Computed values

When holes in W$_{2}$InRbO$_{8}$ [P-3m1] is calculated with r²SCAN + spin-orbit coupling, the maximum power factor divided by relaxation time at 300 K is 20 ×10¹⁰ W/(m K² s), the maximum power factor divided by relaxation time at 600 K is 25 ×10¹⁰ W/(m K² s) and the maximum power factor divided by relaxation time at 900 K is 25 ×10¹⁰ W/(m K² s). We ran r²SCAN + spin-orbit coupling on electrons as charge carriers in Ta$_{6}$BaO$_{16}$ [Amm2] and found that its maximum power factor divided by relaxation time at 300 K is 11 ×10¹⁰ W/(m K² s), its maximum power factor divided by relaxation time at 600 K is 25 ×10¹⁰ W/(m K² s) and its maximum power factor divided by relaxation time at 900 K is 39 ×10¹⁰ W/(m K² s). When holes in ZnMgLa$_{2}$S$_{5}$ [Cmc2$_{1}$] is calculated with HSE06 + spin-orbit coupling, the maximum power factor divided by relaxation time at 300 K is 6.9 ×10¹⁰ W/(m K² s) and the maximum power factor divided by relaxation time at 600 K is 17 ×10¹⁰ W/(m K² s). We ran r²SCAN + spin-orbit coupling on holes in Ga$_{2}$BaO$_{4}$ [Cmc2$_{1}$] (remark: The holes are so heavy that they may hop rather than move in bands, which the calculation assumes) and found that its maximum power factor divided by relaxation time at 300 K is 4.8 ×10¹⁰ W/(m K² s), its maximum power factor divided by relaxation time at 600 K is 5.2 ×10¹⁰ W/(m K² s) and its maximum power factor divided by relaxation time at 900 K is 5.5 ×10¹⁰ W/(m K² s). We ran HSE06 + spin-orbit coupling on electrons in AgGaSnTe4 [I-4] and found that its maximum PF/τ at 300 K with a Seebeck coefficient of at least 100 μV/K in magnitude is 2.5 ×10¹⁰ W/(m K² s) and its maximum PF/τ at 600 K with a Seebeck coefficient of at least 100 μV/K in magnitude is 17 ×10¹⁰ W/(m K² s). When electrons as charge carriers in MgB$_{12}$C$_{2}$ [C2/c] is calculated with r²SCAN + spin-orbit coupling, the maximum PF/τ at 300 K with a Seebeck coefficient of at least 100 μV/K in magnitude is 6.9 ×10¹⁰ W/(m K² s). When holes in IrSbAs [P2$_{1}$/c] is calculated with HSE06 + spin-orbit coupling, the maximum power factor divided by relaxation time at 300 K is 17 ×10¹⁰ W/(m K² s), the maximum power factor divided by relaxation time at 600 K is 51 ×10¹⁰ W/(m K² s) and the maximum power factor divided by relaxation time at 900 K is 80 ×10¹⁰ W/(m K² s). When holes in half-Heusler AlLiSi is calculated with r²SCAN + spin-orbit coupling (remark: The undoped crystal's own electrons and holes change the coefficient by 10 μV/K or more up to 10¹⁹ per cm³ at 600 K and up to 10²⁰ at 900 K, and the second set's often at heavier doping and lower temperature too. Those values hang on the gap, and on giving electrons and holes the same relaxation time. r2SCAN usually makes a gap too narrow. HSE06 gives these bands a gap of 0.47 eV), the maximum power factor divided by relaxation time at 300 K is 17 ×10¹⁰ W/(m K² s), the maximum power factor divided by relaxation time at 600 K is 44 ×10¹⁰ W/(m K² s) and the maximum power factor divided by relaxation time at 900 K is 75 ×10¹⁰ W/(m K² s). We ran HSE06 + spin-orbit coupling on electrons as charge carriers in CsClO$_{3}$ [R3m] and found that its maximum power factor divided by relaxation time at 300 K is 9.6 ×10¹⁰ W/(m K² s), its maximum power factor divided by relaxation time at 600 K is 28 ×10¹⁰ W/(m K² s) and its maximum power factor divided by relaxation time at 900 K is 51 ×10¹⁰ W/(m K² s). We ran r²SCAN + spin-orbit coupling on holes in SrZrV2O8 [C2/m] and found that its maximum power factor divided by relaxation time at 300 K is 8.9 ×10¹⁰ W/(m K² s), its maximum power factor divided by relaxation time at 600 K is 23 ×10¹⁰ W/(m K² s) and its maximum power factor divided by relaxation time at 900 K is 28 ×10¹⁰ W/(m K² s). We ran HSE06 + spin-orbit coupling on holes in Ca3Cu2Zn2P4 [P-3m1] and found that its maximum power factor divided by relaxation time at 300 K is 6.9 ×10¹⁰ W/(m K² s), its maximum power factor divided by relaxation time at 600 K is 15 ×10¹⁰ W/(m K² s) and its maximum power factor divided by relaxation time at 900 K is 23 ×10¹⁰ W/(m K² s). When electrons in YSeF [P21/m] is calculated with HSE06 + spin-orbit coupling, the maximum power factor divided by relaxation time at 300 K is 11 ×10¹⁰ W/(m K² s), the maximum power factor divided by relaxation time at 600 K is 23 ×10¹⁰ W/(m K² s) and the maximum power factor divided by relaxation time at 900 K is 30 ×10¹⁰ W/(m K² s). We ran r²SCAN + spin-orbit coupling on holes in ordered GaAs$_{0.75}$P$_{0.25}$ [P-43m] and found that its maximum PF/τ at 300 K with a Seebeck coefficient of at least 100 μV/K in magnitude is 7.0 ×10¹⁰ W/(m K² s) and its maximum PF/τ at 600 K with a Seebeck coefficient of at least 100 μV/K in magnitude is 32 ×10¹⁰ W/(m K² s). When holes in RhGaMgO$_{4}$ [Imma] is calculated with HSE06 + spin-orbit coupling, the maximum power factor divided by relaxation time at 300 K is 5.5 ×10¹⁰ W/(m K² s), the maximum power factor divided by relaxation time at 600 K is 15 ×10¹⁰ W/(m K² s) and the maximum power factor divided by relaxation time at 900 K is 25 ×10¹⁰ W/(m K² s). When holes in In2SeS [R3m] is calculated with r²SCAN + spin-orbit coupling (remark: The undoped crystal's own electrons and holes change the coefficient by 10 μV/K or more up to 10¹⁸ per cm³ at 300 K, up to 10¹⁹ at 600 K and up to 10²⁰ at 900 K, and the second set's often at heavier doping and lower temperature too. Those values, of which some even have their sign reversed, hang on the gap, and on giving electrons and holes the same relaxation time. r2SCAN usually makes a gap too narrow. HSE06 gives these bands a gap of 0.49 eV), the maximum power factor divided by relaxation time at 300 K is 11 ×10¹⁰ W/(m K² s), the maximum power factor divided by relaxation time at 600 K is 25 ×10¹⁰ W/(m K² s) and the maximum power factor divided by relaxation time at 900 K is 41 ×10¹⁰ W/(m K² s). We ran r²SCAN + spin-orbit coupling on electrons as charge carriers in Sc$_{2}$CaO$_{4}$ [Fd-3m] and found that its maximum power factor divided by relaxation time at 300 K is 7.6 ×10¹⁰ W/(m K² s), its maximum power factor divided by relaxation time at 600 K is 22 ×10¹⁰ W/(m K² s) and its maximum power factor divided by relaxation time at 900 K is 38 ×10¹⁰ W/(m K² s). We ran HSE06 + spin-orbit coupling on electrons in Ba3Te2O9 [P63/mmc] and found that its maximum power factor divided by relaxation time at 300 K is 2.6 ×10¹⁰ W/(m K² s), its maximum power factor divided by relaxation time at 600 K is 7.4 ×10¹⁰ W/(m K² s) and its maximum power factor divided by relaxation time at 900 K is 12 ×10¹⁰ W/(m K² s). When holes in Zr$_{4}$Sr$_{3}$BaO$_{12}$ [Pm] is calculated with HSE06 + spin-orbit coupling, the maximum power factor divided by relaxation time at 300 K is 25 ×10¹⁰ W/(m K² s), the maximum power factor divided by relaxation time at 600 K is 41 ×10¹⁰ W/(m K² s) and the maximum power factor divided by relaxation time at 900 K is 47 ×10¹⁰ W/(m K² s). We ran r²SCAN + spin-orbit coupling on electrons in Cu2ZnSnSeS3 [P1] (remark: The undoped crystal's own electrons and holes change the coefficient by 10 μV/K or more up to 10¹⁸ per cm³ at 600 K and up to 10¹⁹ at 900 K, and the second set's often at heavier doping and lower temperature too. Those values hang on the gap, and on giving electrons and holes the same relaxation time. r2SCAN usually makes a gap too narrow. HSE06 gives these bands a gap of 1.16 eV) and found that its maximum power factor divided by relaxation time at 300 K is 4.1 ×10¹⁰ W/(m K² s), its maximum power factor divided by relaxation time at 600 K is 13 ×10¹⁰ W/(m K² s) and its maximum power factor divided by relaxation time at 900 K is 24 ×10¹⁰ W/(m K² s). We ran HSE06 + spin-orbit coupling on holes in Sr$_{7}$HfB$_{6}$O$_{18}$ [R-3] (remark: The holes are so heavy that they may hop rather than move in bands, which the calculation assumes) and found that its maximum power factor divided by relaxation time at 300 K is 7.8 ×10¹⁰ W/(m K² s), its maximum power factor divided by relaxation time at 600 K is 8.3 ×10¹⁰ W/(m K² s) and its maximum power factor divided by relaxation time at 900 K is 8.3 ×10¹⁰ W/(m K² s). We ran HSE06 + spin-orbit coupling on electrons as charge carriers in ScAuBaSe$_{3}$ [P2$_{1}$/m] and found that its maximum power factor divided by relaxation time at 300 K is 6.2 ×10¹⁰ W/(m K² s), its maximum power factor divided by relaxation time at 600 K is 12 ×10¹⁰ W/(m K² s) and its maximum power factor divided by relaxation time at 900 K is 18 ×10¹⁰ W/(m K² s). We ran r²SCAN + spin-orbit coupling on electrons as charge carriers in SnHgCuAgTe$_{4}$ [I-4] (remark: The undoped crystal's own electrons and holes change the coefficient by 10 μV/K or more up to 10¹⁹ per cm³ at 300 K, up to 10²⁰ at 600 K and up to 10²⁰ at 900 K, and the second set's often at heavier doping and lower temperature too. Those values hang on the overlap, and on giving electrons and holes the same relaxation time. r2SCAN can close a real gap. HSE06 gives these bands a gap of 0.11 eV) and found that its maximum power factor divided by relaxation time at 300 K is 2.6 ×10¹⁰ W/(m K² s), its maximum power factor divided by relaxation time at 600 K is 9.0 ×10¹⁰ W/(m K² s) and its maximum power factor divided by relaxation time at 900 K is 16 ×10¹⁰ W/(m K² s). When holes in Cu3TaSe3S [R3m] is calculated with r²SCAN + spin-orbit coupling, the maximum power factor divided by relaxation time at 300 K is 13 ×10¹⁰ W/(m K² s), the maximum power factor divided by relaxation time at 600 K is 36 ×10¹⁰ W/(m K² s) and the maximum power factor divided by relaxation time at 900 K is 53 ×10¹⁰ W/(m K² s). When holes in half-Heusler BiRhHf is calculated with r²SCAN + spin-orbit coupling (remark: The undoped crystal's own electrons and holes change the coefficient by 10 μV/K or more up to 10¹⁸ per cm³ at 600 K and up to 10¹⁹ at 900 K, and the second set's often at heavier doping and lower temperature too. Those values hang on the gap, and on giving electrons and holes the same relaxation time. HSE06 gives these bands a gap of 0.76 eV), the maximum power factor divided by relaxation time at 300 K is 8.3 ×10¹⁰ W/(m K² s), the maximum power factor divided by relaxation time at 600 K is 27 ×10¹⁰ W/(m K² s) and the maximum power factor divided by relaxation time at 900 K is 54 ×10¹⁰ W/(m K² s). We ran r²SCAN + spin-orbit coupling on holes in Ba3Hf2Se7 [I4/mmm] (remark: The undoped crystal's own electrons and holes change the coefficient by 10 μV/K or more up to 10¹⁸ per cm³ at 600 K and up to 10¹⁹ at 900 K, and the second set's often at heavier doping and lower temperature too. Those values, of which some even have their sign reversed, hang on the gap, and on giving electrons and holes the same relaxation time. r2SCAN usually makes a gap too narrow. HSE06 gives these bands a gap of 0.94 eV) and found that its maximum power factor divided by relaxation time at 300 K is 9.3 ×10¹⁰ W/(m K² s), its maximum power factor divided by relaxation time at 600 K is 25 ×10¹⁰ W/(m K² s) and its maximum power factor divided by relaxation time at 900 K is 39 ×10¹⁰ W/(m K² s). We ran r²SCAN + spin-orbit coupling on electrons as charge carriers in TaLu$_{3}$O$_{7}$ [C222$_{1}$] and found that its maximum power factor divided by relaxation time at 300 K is 10 ×10¹⁰ W/(m K² s), its maximum power factor divided by relaxation time at 600 K is 21 ×10¹⁰ W/(m K² s) and its maximum power factor divided by relaxation time at 900 K is 24 ×10¹⁰ W/(m K² s). We ran HSE06 + spin-orbit coupling on holes in RbPO$_{3}$ [P2$_{1}$/c] (remark: The holes are so heavy that they may hop rather than move in bands, which the calculation assumes) and found that its maximum power factor divided by relaxation time at 600 K is 5.2 ×10¹⁰ W/(m K² s) and its maximum power factor divided by relaxation time at 900 K is 4.7 ×10¹⁰ W/(m K² s). We ran HSE06 + spin-orbit coupling on holes in ScKH$_{2}$As$_{2}$O$_{8}$ [C2/c] (remark: The holes are so heavy that they may hop rather than move in bands, which the calculation assumes) and found that its maximum power factor divided by relaxation time at 300 K is 4.3 ×10¹⁰ W/(m K² s), its maximum power factor divided by relaxation time at 600 K is 6.4 ×10¹⁰ W/(m K² s) and its maximum power factor divided by relaxation time at 900 K is 7.4 ×10¹⁰ W/(m K² s). We ran HSE06 + spin-orbit coupling on holes in HfTiSe4 [P2/m] and found that its maximum PF/τ at 300 K with a Seebeck coefficient of at least 100 μV/K in magnitude is 4.8 ×10¹⁰ W/(m K² s). When electrons as charge carriers in AlDyO$_{3}$ [Pnma] is calculated with r²SCAN + spin-orbit coupling, the maximum power factor divided by relaxation time at 300 K is 8.6 ×10¹⁰ W/(m K² s), the maximum power factor divided by relaxation time at 600 K is 20 ×10¹⁰ W/(m K² s) and the maximum power factor divided by relaxation time at 900 K is 34 ×10¹⁰ W/(m K² s). We ran HSE06 + spin-orbit coupling on holes in PtCaSi [P2$_{1}$3] and found that its maximum power factor divided by relaxation time at 300 K is 1.1 ×10¹⁰ W/(m K² s), its maximum power factor divided by relaxation time at 600 K is 3.9 ×10¹⁰ W/(m K² s) and its maximum power factor divided by relaxation time at 900 K is 8.2 ×10¹⁰ W/(m K² s). When electrons in LiMgAs [F-43m] is calculated with r²SCAN + spin-orbit coupling, the maximum power factor divided by relaxation time at 300 K is 7.4 ×10¹⁰ W/(m K² s), the maximum power factor divided by relaxation time at 600 K is 20 ×10¹⁰ W/(m K² s) and the maximum power factor divided by relaxation time at 900 K is 37 ×10¹⁰ W/(m K² s).